{"compound": "CrFe3", "space_group": "Immm", "method": "r2SCAN", "energy above the convex hull [meV/atom]": 122, "E_coh per atom [eV/atom]": 4.25, "DOS at the Fermi level [per eV per atom]": 0.73, "bare electronic specific heat coefficient γ [mJ/(mol K²)]": 6.84, "crystallographic density Dx [g/cm3]": 7.71}
{"compound": "1T'-TaTe₂", "space_group": "#12", "method": "r2SCAN+rVV10", "energy above the convex hull [meV/atom]": 0.0, "E_coh per atom [eV/atom]": 4.88, "DOS at the Fermi level [per eV per atom]": 0.34, "bare electronic specific heat coefficient γ [mJ/(mol K²)]": 2.43, "crystallographic density Dx [g/cm3]": 9.04, "formation energy with SOC [eV/atom]": -0.425, "measured": "density = 9.4 g/cm³ (monoclinic, 298 K)"}
{"compound": "Hf-Ta-Mo compound HfTa₂Mo₃", "space_group": "#123", "method": "r2SCAN", "energy above the convex hull [meV/atom]": 67, "E_coh per atom [eV/atom]": 6.63, "DOS at the Fermi level [per eV per atom]": 1.06, "bare electronic specific heat coefficient γ [mJ/(mol K²)]": 14.94, "crystallographic density Dx [g/cm3]": 13.38, "formation energy with SOC [eV/atom]": -0.115}
{"compound": "Ti5GaSb2", "space_group": "I4/mcm", "method": "r2SCAN", "energy above the convex hull [meV/atom]": 0.0, "E_coh per atom [eV/atom]": 4.54, "DOS at the Fermi level [per eV per atom]": 0.65, "bare electronic specific heat coefficient γ [mJ/(mol K²)]": 12.32, "crystallographic density Dx [g/cm3]": 6.51, "formation energy with SOC [eV/atom]": -0.616}
{"compound": "La-Rh-Ir-Ga compound La₂RhIr₃Ga₄", "space_group": "#115", "method": "r2SCAN", "energy above the convex hull [meV/atom]": 0.0, "E_coh per atom [eV/atom]": 5.45, "DOS at the Fermi level [per eV per atom]": 0.41, "bare electronic specific heat coefficient γ [mJ/(mol K²)]": 9.7, "crystallographic density Dx [g/cm3]": 10.86, "formation energy with SOC [eV/atom]": -0.835}
{"compound": "SrRhIn2Al2", "space_group": "Pmma", "method": "r2SCAN", "energy above the convex hull [meV/atom]": 117, "E_coh per atom [eV/atom]": 3.84, "DOS at the Fermi level [per eV per atom]": 0.22, "bare electronic specific heat coefficient γ [mJ/(mol K²)]": 3.12, "crystallographic density Dx [g/cm3]": 6.08}
{"compound": "Y2Ag2Zn3", "space_group": "C2/m", "method": "r2SCAN", "energy above the convex hull [meV/atom]": 58, "E_coh per atom [eV/atom]": 2.95, "DOS at the Fermi level [per eV per atom]": 0.49, "bare electronic specific heat coefficient γ [mJ/(mol K²)]": 8.12, "crystallographic density Dx [g/cm3]": 7.08}
{"compound": "YbGa2Se4", "space_group": "Cccm", "method": "r2SCAN+rVV10", "energy above the convex hull [meV/atom]": 21, "E_coh per atom [eV/atom]": 3.86, "DOS at the Fermi level [per eV per atom]": 0.20, "bare electronic specific heat coefficient γ [mJ/(mol K²)]": 3.29, "crystallographic density Dx [g/cm3]": 6.10, "formation energy with SOC [eV/atom]": -1.118}
{"compound": "Sc-Fe compound Sc₁₁Fe₄", "space_group": "#225", "method": "r2SCAN", "energy above the convex hull [meV/atom]": 92, "E_coh per atom [eV/atom]": 4.17, "DOS at the Fermi level [per eV per atom]": 0.59, "bare electronic specific heat coefficient γ [mJ/(mol K²)]": 20.8, "crystallographic density Dx [g/cm3]": 3.97}
{"compound": "Pd-Ag-Au compound Pd₂Ag₃Au", "space_group": "#65", "method": "r2SCAN", "energy above the convex hull [meV/atom]": 5, "E_coh per atom [eV/atom]": 3.47, "DOS at the Fermi level [per eV per atom]": 0.30, "bare electronic specific heat coefficient γ [mJ/(mol K²)]": 4.26, "crystallographic density Dx [g/cm3]": 12.35, "formation energy with SOC [eV/atom]": -0.100}
{"compound": "BaCaF₅ (barium calcium fluoride)", "space_group": "#47", "method": "r2SCAN", "energy above the convex hull [meV/atom]": 63, "E_coh per atom [eV/atom]": 4.77, "DOS at the Fermi level [per eV per atom]": 0.57, "bare electronic specific heat coefficient γ [mJ/(mol K²)]": 9.31, "crystallographic density Dx [g/cm3]": 4.44}
{"compound": "Ta3MnB7", "space_group": "Cmcm", "method": "r2SCAN", "energy above the convex hull [meV/atom]": 56, "E_coh per atom [eV/atom]": 7.05, "DOS at the Fermi level [per eV per atom]": 0.28, "bare electronic specific heat coefficient γ [mJ/(mol K²)]": 7.2, "crystallographic density Dx [g/cm3]": 11.32, "formation energy with SOC [eV/atom]": -0.638}